PET-OMAD-S (machine-learned potential) predicts that Ga3BP4 in P-4m2 has a softest optical mode frequency at q = 0 (negative if unstable) of 87.67 cm⁻¹, an average linear thermal expansion coefficient at room temperature of 4.554 10⁻⁶/K, a thermodynamic Grüneisen parameter γ$_{th}$ at room temperature of 0.681, a heat capacity C$_{p}$ at room temperature of 166.16 J/(mol K) and an entropy at 298.15 K of 182.40 J/(mol K). DFT (r2SCAN) gives SrCu$_{2}$Zn in Pmmn, #59 an energy above hull (E$_{hull}$) of 23 meV per atom, an E$_{coh}$ of 2.90 eV atom⁻¹, a DOS(E$_{F}$) of 0.47 per eV per atom, a Sommerfeld parameter γ from the bare DOS at E$_{F}$ of 4.48 mJ/(mol K²) and a calculated density of 5.65 g cm⁻³. DFT (r2SCAN) predicts that Ca$_{10}$(O$_{2}$)(PO$_{4}$)$_{6}$ in P-3, #147 has a S$_{vib}$(50 K) of 42 J/(mol K), a S$_{vib}$(100 K) of 181 J/(mol K), a S$_{vib}$(200 K) of 496 J/(mol K), a S$_{vib}$(298 K) of 756 J/(mol K), a S$_{vib}$(600 K) of 1340 J/(mol K) and a S$_{vib}$(1000 K) of 1835 J/(mol K). DFT (r2SCAN) gives chalcopyrite BeSiN$_{2}$ a S$_{vib}$(50 K) of 0.4 J/(mol K), a S$_{vib}$(100 K) of 2.0 J/(mol K), a S$_{vib}$(200 K) of 12.4 J/(mol K), a S$_{vib}$(298 K) of 28.0 J/(mol K), a S$_{vib}$(600 K) of 74.8 J/(mol K) and a S$_{vib}$(1000 K) of 119.6 J/(mol K). DFT (r2SCAN) predicts that MgAg$_{3}$Au$_{2}$ in Cmmm, #65 has an energy above hull (E$_{hull}$) of 35 meV per atom, an E$_{coh}$ of 3.07 eV atom⁻¹, a DOS(E$_{F}$) of 0.26 per eV per atom, a Sommerfeld parameter γ from the bare DOS at E$_{F}$ of 3.72 mJ/(mol K²), a calculated density of 11.83 g cm⁻³ and a ΔE$_{f}$ with SOC of -0.207 eV atom⁻¹. DFT (r2SCAN) predicts that LaCo3Si2 in P6/mmm has an energy above hull (E$_{hull}$) of 73 meV per atom, an E$_{coh}$ of 5.05 eV atom⁻¹, a DOS(E$_{F}$) of 0.34 per eV per atom, a Sommerfeld parameter γ from the bare DOS at E$_{F}$ of 4.80 mJ/(mol K²) and a calculated density of 7.22 g cm⁻³. DFT (r2SCAN) gives TaVB$_{4}$ in P6/mmm, #191 an energy above hull (E$_{hull}$) of 35 meV per atom, an E$_{coh}$ of 6.96 eV atom⁻¹, a DOS(E$_{F}$) of 0.36 per eV per atom, a Sommerfeld parameter γ from the bare DOS at E$_{F}$ of 5.04 mJ/(mol K²), a calculated density of 8.97 g cm⁻³ and a ΔE$_{f}$ with SOC of -0.725 eV atom⁻¹. DFT (r2SCAN) predicts that α-CuAlCl$_{4}$ has a S$_{vib}$(50 K) of 37.8 J/(mol K), a S$_{vib}$(100 K) of 88.2 J/(mol K), a S$_{vib}$(200 K) of 162.6 J/(mol K), a S$_{vib}$(298 K) of 214.2 J/(mol K), a S$_{vib}$(600 K) of 313.2 J/(mol K) and a S$_{vib}$(1000 K) of 388.2 J/(mol K).